Calculated properties

formula; symmetry; system; functional; share of the lattice thermal conductivity that is tunnelling between modes at 300 K by the Boltzmann equation in a learned potential [%]; share of the heat-carrying phonons' scattering that is by four-phonon collisions at 300 K by the Boltzmann equation in a learned potential [%]; free path beyond which half of the heat is carried at 300 K by the Boltzmann equation in a learned potential [nm]; lattice thermal conductivity along a at 300 K by the Boltzmann equation in a learned potential [W/(m K)]; lattice thermal conductivity along b at 300 K by the Boltzmann equation in a learned potential [W/(m K)]; lattice thermal conductivity along c at 300 K by the Boltzmann equation in a learned potential [W/(m K)]
tetragonal cesium magnesium chloride Cs2MgCl4; I4/mmm; temperature: 300; Boltzmann equation in PET-MAD, on a structure that the potential relaxed and DFT didn't; 12.99; 13.6; 9.0; 1.29; 1.29; 0.65